We ran r2SCAN meta-GGA on Ti<sub>2</sub>Ru<sub>3</sub>Sn in P4/mmm and found that its CIELAB lightness L* is 79, its a* value is 2, its b* is -4 and its chroma C* is 4.
When Eu<sub>2</sub>H<sub>3</sub>Br in P-3m1 is calculated with r2SCAN meta-GGA, the saturation magnetization is 1.61 T.
When Mn<sub>2</sub>VSn in Fm-3m is calculated with r2SCAN meta-GGA, the imaginary dielectric function ε<sub>2</sub> (interband only) at 3 eV is 18 and the imaginary dielectric function ε<sub>2</sub> (interband only) at 5 eV is 8.5.
When Zr<sub>3</sub>O<sub>3</sub>N<sub>2</sub> in Cmcm is calculated with r2SCAN shifted to the HSE06 gap, the refractive index in the long-wavelength limit is 2.25, the high-frequency relative permittivity is 5.05, the optical constant n at 589 nm is 2.32, the birefringence in the long-wavelength limit is 0.154, the birefringence at a wavelength of 589 nm is 0.189 and the Abbe number is 23.
We ran r2SCAN meta-GGA on BaZn2GaSi in I4mm and found that its CIELAB lightness L* is 75, its a* value is 1, its b* is -5 and its chroma C* is 5.
We ran PET-MAD-S 1.6+D3(BJ) (machine-learned potential) on ordered Hf<sub>0.25</sub>Zr<sub>0.75</sub>O<sub>2</sub> in I-42m and found that its direction-averaged lattice contribution to the thermal conductivity at 300 K is 3.653 W/m-K, its lattice thermal conductivity perpendicular to the c axis at 300 K is 4.226 W/m-K, its κ<sub>L</sub> along the c axis at 300 K is 2.505 W/m-K and its lattice thermal conductivity (κ<sub>xx</sub> + κ<sub>yy</sub> + κ<sub>zz</sub>)/3 at 300 K with one isotope per element is 3.659 W/m-K.
We ran r2SCAN+rVV10 on C10H10N4O in P-1 and found that its H–O nearest-neighbor distance is 0.97 Å, its C–H nearest-neighbor distance is 1.08 Å, its C–N nearest-neighbor distance is 1.30 Å, its nearest-neighbour spacing d(N–N) is 1.36 Å and its nearest-neighbour spacing d(C–C) is 1.38 Å.
When O migration by the interstitial mechanism in SiC (3C, charge 0) is calculated with RPA+ on HSE06's orbitals (remark: r2SCAN's barrier changed by +0.33 eV from the smaller supercell to the larger, so it may not be converged in the cell's size; r2SCAN's value in the smaller cell, where this and the later corrections are taken, differs from the larger cell's by 0.26 eV; this method missed its lab check), the 3D migration barrier is 2.92 eV.
When RbMg<sub>4</sub>Mn<sub>6</sub>O<sub>15</sub> in Im-3m is calculated with HSE06 hybrid DFT, the computed band gap in one spin channel is 5.28 eV.
When BiSeO in I4/mmm is calculated with SCAN+rVV10, the computed band gap is 0.57 eV.
When TaNbMoPd in F-43m is calculated with WC, the volume per atom is 16.4 Å3/atom.
When PtPd<sub>5</sub>GeSi<sub>2</sub> in Amm2 is calculated with r2SCAN meta-GGA, the cell length a is 3.608 Å, the unit-cell parameter b is 11.05 Å, the length of lattice vector c is 6.610 Å, the mass density is 10.79 g/cc, the mean nearest-neighbour distance is 2.455 Å and the smallest interatomic separation is 2.363 Å.
We ran r2SCAN+U+rVV10 on LiTl<sub>2</sub>MnBr<sub>6</sub> in P2<sub>1</sub>/c and found that its energy above the convex hull is 64 meV atom⁻¹, its mass density is 5.63 g/cc and its ΔE<sub>f</sub> with SOC is -1.040 eV atom⁻¹.
When Sc<sub>3</sub>RuPt<sub>2</sub>(10-10) surface in P-3m1 (7.9 Å thick film) is calculated with r2SCAN meta-GGA, the mean nearest-neighbour distance is 2.679 Å, the distance between the top and bottom atomic planes of the slab is 6.532 Å and the smallest interatomic separation is 2.604 Å.
We ran TM on Nb<sub>6</sub>Si<sub>2</sub>BC in C2/m (remark: doubtful: it includes the strain energy of another functional's geometry) and found that its E<sub>f</sub> is -0.73 eV atom⁻¹.
When MnFe2Si in Fm-3m is calculated with r2SCAN meta-GGA, the D(E) averaged from about 0.4 eV below to about 0.4 eV above E<sub>F</sub> is 0.722 states/eV per atom, the spin polarization near the Fermi level is 93.94 % and the largest local spin magnetic moment μ<sub>spin</sub> is 2.828 μB.
We ran r2SCAN+SOC on mobile holes (h⁺) in BaAuSb in P6<sub>3</sub>/mmc (remark: The undoped crystal's own electrons and holes change the coefficient by 10 μV/K or more up to 10²⁰ per cm³ at 300 K, up to 10²⁰ at 600 K and up to 10²⁰ at 900 K, and the second set's often at heavier doping and lower temperature too. Those values, of which some even have their sign reversed, hang on the overlap, and on giving electrons and holes the same relaxation time. r2SCAN can close a real gap) and found that its thermoelectric power at 600 K and a carrier density of 1e+18 cm⁻³ is -7 uV/K, its thermoelectric power at 600 K and a carrier density of 1e+19 cm⁻³ is -2 uV/K, its thermoelectric power at 600 K and a carrier density of 1e+20 cm⁻³ is 21 uV/K and its thermoelectric power at 600 K and a carrier density of 1e+21 cm⁻³ is 38 uV/K.
We ran r2SCAN meta-GGA on Hf<sub>2</sub>ZrSe in Cmcm and found that its bulk resistivity times mean free path along the axis where the product is largest is 30.7 ×10⁻¹⁶ Ω m².
When TiMn<sub>2</sub>Fe<sub>5</sub> in I4/mmm (pressurized to 10 GPa) is calculated with r2SCAN meta-GGA (remark: doubtful), the volume per atom is 11.6 Å3/atom.
When TiRu2P3 in P21/m is calculated with r2SCAN+rVV10, the mass density is 6.75 g/cc, the ΔE vs. competing phases is 123 meV atom⁻¹, the cohesive energy is 5.61 eV atom⁻¹ and the total DOS at the Fermi energy is 0.62 per eV per atom.
We ran r2SCAN meta-GGA on Hf2TiAg in P4/mmm and found that its E<sub>f</sub> is -0.02 eV atom⁻¹.
When calcite-type CrBO<sub>3</sub> is calculated with r2SCAN+U, the effective density of states at the valence band edge at 300 K is 2.7e+20 cm^-3, the splitting between the top valence band and the next same-spin band is 0.06 eV and the energy separation between the spin-up and spin-down valence-band maxima is 1.11 eV.
We ran r2SCAN meta-GGA on PtCu<sub>2</sub>Au in P4/mmm and found that its E<sub>f</sub> is -0.13 eV atom⁻¹.
We ran GW (G0W0 from r2SCAN) on α-CF<sub>4</sub> and found that its computed band gap is 14.62 eV.
We ran r2SCAN meta-GGA on ordered Sr<sub>0.5</sub>Ca<sub>0.5</sub>S in R-3m and found that its modulus of rigidity (G) is 38 GPa and its E-modulus is 94 GPa.
We ran r2SCAN meta-GGA on Y<sub>3</sub>Pd<sub>3</sub>Ga<sub>2</sub> in Cmcm and found that its average atomic basin volume of yttrium from Bader analysis is 16.5 Å3, its average atomic basin volume of palladium from Bader analysis is 25.8 Å3 and its average atomic basin volume of gallium from Bader analysis is 18.8 Å3.
We ran r2SCAN meta-GGA on NiAu<sub>5</sub>Zn<sub>4</sub> in P4/mmm and found that its unscreened free-carrier plasma energy ħω_p is 7.60 eV, its smallest eigenvalue of the unscreened plasma frequency tensor is 7.21 eV, its plasmonic quality factor −ε<sub>1</sub>/ε<sub>2</sub> at 633 nm is 1.3, its opaque-surface solar absorptance α<sub>sol</sub> is 22 %, its visible transmittance T<sub>vis</sub> at a film thickness of 10 nm is 32 % and its hyperbolic window width is 0.00 eV.
When arsenic replacing selenium in CuBSe<sub>2</sub> in Pna2<sub>1</sub> (4a position with (x, y, z) = (0.11, 0.14, 0.61)) is calculated with r2SCAN with HSE06 band edges, the unpaired-electron count n<sub>unp</sub> at a net charge of 0 is 1 and the unpaired-electron count n<sub>unp</sub> at a net charge of -1 is 0.00.
We ran r2SCAN meta-GGA on Ni<sub>2</sub>Rh<sub>4</sub>Pt<sub>3</sub> in C2/m and found that its average Ni Bader charge is 0.37 e, its average Rh Bader charge is 0.08 e and its average Pt Bader charge is -0.35 e.
When Rb<sub>2</sub>TaF<sub>2</sub>Br<sub>4</sub>(110) surface in C2/m (11.9 Å thick film) is calculated with HSE06 hybrid DFT (remark: doubtful: it includes the strain energy of another functional's geometry), the surface formation energy is 0.04 J/m².
When AgIn(SO4)2 in C2/m is calculated with r2SCAN meta-GGA, the per-atom electron population of the occupied S(3p) states is 1.2, the DOS-weighted average of E − E<sub>VBM</sub> over occupied S 3p states is -7.28 eV, the per-atom electron population of the occupied O(2p) states is 4.9 and the DOS-weighted average of E − E<sub>VBM</sub> over occupied O 2p states is -4.08 eV.
We ran r2SCAN+SOC on K<sub>2</sub>UO<sub>4</sub> in I4/mmm and found that its intrinsic a-axis thermopower at 900 K is 706 uV/K and its intrinsic Seebeck coefficient along the c axis at 900 K is 933 uV/K.